r2SCAN meta-GGA run on AgF2O2P in C2/c finished: average Bader volume per Ag atom = 19.9 Å³, average Bader volume per P atom = 2.9 Å³, average Bader volume per O atom = 15.6 Å³, average Bader volume per F atom = 16.7 Å³
r2SCAN+U run on FeVF6 in R-3, at 600 K finished: frequency at 50% cumulative lattice thermal conductivity = 82 1/cm, frequency at 90% cumulative lattice thermal conductivity = 308 1/cm
r2SCAN meta-GGA run on Mg-Ag-Au compound Mg4AgAu3 in R-3m finished: volume-normalized absorption cross section of a small nanosphere in water (400–700 nm) = 7.9 μm²/μm³, volume-normalized absorption cross section of a small nanosphere in water (700–1350 nm) = 2.3 μm²/μm³
r2SCAN+rVV10 run on amorphous Ge48S37Se15 (remark: a learned potential made the glass; this method failed its lab check; its conductivities tend to be low) finished: κAF(300 K) = 0.231 W/mK, 300 K thermal diffusivity = 0.150 mm²/s
HSE06+BSE run on C2H6S2 in P212121 finished: lowest direct exciton binding energy = 2.129 eV, lowest bright exciton energy = 4.471 eV, BSE refractive index at 589 nm = 1.865
HSE06 with independent particles, at long wavelengths run on anatase-type tantalum oxynitride, wavelength: 193 finished: long-wavelength refractive index (HSE06-IPA) = 2.40, long-wavelength birefringence in the independent-particle approximation with HSE06 bands = 0.030
r2SCAN meta-GGA run on Cr-Rh-Pt compound CrRh4Pt in Pmmm finished: average Bader volume per Cr atom = 9.9 Å³, average Bader volume per Rh atom = 14.4 Å³, average Bader volume per Pt atom = 15.8 Å³
r2SCAN meta-GGA run on Ti-Ni-Rh compound TiNi4Rh in P6/mmm finished: unscreened Drude ħω_p = 3.70 eV, smallest principal Drude plasma energy ħω_p = 3.02 eV, energy of the lowest plasmon mode = 11.76 eV, αs (opaque sample) = 34 %, visible light transmittance of a 10 nm film = 12 %, energy width ΔE of the hyperbolic window = 0.00 eV
r2SCAN+U+rVV10 run on Cs3Fe2I8 in C2/m finished: density of states at the Fermi level with spin-orbit coupling = 0.20 per eV per atom
HSE06 hybrid DFT run on RaLaCo2O5 in C2/m finished: maximum absolute site-projected moment within Co spheres = 2.87 μ_B, maximum absolute site-projected moment within O spheres = 0.19 μ_B
r2SCAN meta-GGA run on MoSi2 in Pnma finished: electronic DOS in a window of about ±0.4 eV centered on the Fermi energy = 0.098 states/eV per atom
r2SCAN+rVV10 run on Ba2BiTaS6 (barium bismuth tantalum sulfide) in C2/m (remark: has imaginary modes) finished: maximum imaginary frequency in the phonon spectrum (given as negative) = -66 1/cm, frequency of the highest phonon mode = 421 1/cm
r2SCAN meta-GGA run on Hf2TcRh in P4/mmm finished: net magnetization = 0.00 Bohr magnetons per atom
r2SCAN+D3(BJ)-ATM run on Zr2SSeTe2 in P3m1, -1% uniaxial strain along [11-20] finished: electronic DOS in a window of about ±0.2 eV centered on the Fermi energy = 0.140 states/eV per atom, strain energy = 0.772 meV atom⁻¹, stress along the uniaxial loading direction (positive for tension) = -0.853 GPa
r2SCAN+U run on barium hexafluoronickelate(IV) in R-3m finished: in-plane (ab) hole effective mass = 6.2 m₀, c-axis hole mass mh,c = 3.0 m₀
HISS run on Y5O7 in C2/m, +4.5% uniaxial strain along [010] finished: atomic volume = 13.8 Å³/atom
r2SCAN and r2SCAN+rVV10 run on beta-potassium ditelluride in P63/mmc finished: highest longitudinal-optic (LO) polar mode frequency = 149 1/cm
r2SCAN+rVV10 run on Ga3SiCN3 in Pmn21 finished: density = 5.50 g/cm3, E_compound − E_competing phases = 61 meV atom⁻¹, cohesive energy = 5.13 eV/atom
DFT (PBEsol) run on BaRuCoO6 (barium ruthenium cobalt oxide) in P-31m finished: net magnetization = 0.20 Bohr magnetons per atom
PET-MAD-S 1.6 (machine-learned potential) run on LiHg2GaTe4 (lithium mercury gallium telluride) in I-42m finished: atomic volume = 32.7 Å³/atom
r2SCAN meta-GGA run on ZnScRhO4 in Imma finished: Bader partial charge averaged over Zn sites = 1.35 e, Bader partial charge averaged over Sc sites = 2.08 e, Bader partial charge averaged over Rh sites = 1.31 e, Bader partial charge averaged over O sites = -1.18 e
r2SCAN+U run on Li2Co(PO4)F in Pnma finished: Néel temperature TN = 14 K, MFA critical temperature Tc = 20 K, Weiss constant θ = -19 K, bandwidth of spin-wave excitations = 3.8 meV, highest magnon speed = 1.8 km/s, lowest spin-wave speed c_min = 1.4 km/s
r2SCAN meta-GGA run on TlCrO4 (thallium chromium oxide) in Pnma finished: calculated spin-orbit-corrected direct band-gap energy = 2.34 eV
r2SCAN meta-GGA run on Sc-Hf-Zn compound Sc3Hf2Zn3 in Immm finished: unscreened Drude ħω_p = 3.08 eV, smallest principal Drude plasma energy ħω_p = 2.17 eV, energy of the lowest plasmon mode = 14.46 eV, αs (opaque sample) = 45 %, visible light transmittance of a 10 nm film = 25 %, energy width ΔE of the hyperbolic window = 0.00 eV